Mg2HfZn6 [Immm] by r²SCAN → cell volume 295.4 Å³, number of formula units Z 2
ZrTi₂O₅ (zirconium titanium oxide) [P2₁/c] by r2SCAN+U → cell volume 716.2 Å³, number of atoms in the cell 64
NH₄AgZn₂F₆ [Pmn2₁] by r²SCAN → conventional cell volume (28 atoms) 262.1 Å³
Nb-Pd compound Nb₃Pd₄ [I4/mmm] by r²SCAN → unit cell volume 228.2 Å³, number of atoms in the cell 14
ZnNbN [Pnma] by r²SCAN → unit cell volume (12 atoms) 160.1 Å³
Mg-Tm compound Mg₃Tm [Pm3̄m] by CHGNet 0.3.0 (machine-learned potential) → conventional cell volume 99.38 Å³, number of formula units Z 1
Si₃C [P4̄m2] by r²SCAN → volume of the conventional unit cell 58.80 Å³, number of atoms in the cell 4
Cs₃Nb₂S₁₁ (cesium niobium sulfide) [P2₁/c] by r2SCAN+rVV10 → unit cell volume (64 atoms) 1862 Å³, volume per atom 29.10 Å³
BaCu₂Se₂ (barium copper selenide) [I4/mmm] by PBEsol → cell volume V (Z = 2) 206.0 Å³
ScInN₂ (scandium indium nitride) [P4/nmm] by SevenNet-0 (machine-learned potential) → cell volume 97.78 Å³, number of atoms in the cell 8
AuCuSn2 [Pmma] by SevenNet-l3i5 (machine-learned potential) → cell volume (Z = 2) 172.7 Å³
La-Pd-Cu compound La₂PdCu [P4/mmm] by HSE06 → cell volume (Z = 1) 99.62 Å³, volume per atom 24.91 Å³
TaNbSb₂O₁₀ [Amm2] by r²SCAN → unit-cell volume 471.2 Å³, number of formula units Z 2
MgCd₂Se₃ (magnesium cadmium selenide) [P3m1] by PET-MAD-S 1.6 (machine-learned potential) → unit cell volume (Z = 1) 167.9 Å³
Zr₃AlC (zirconium aluminum carbide) [Cmcm] by r²SCAN → conventional cell volume (Z = 4) 364.0 Å³, volume per atom 18.20 Å³
Ba₂SrCu₃O₆ (barium strontium copper oxide) [C2/m] by r²SCAN → conventional cell volume (Z = 2) 357.8 Å³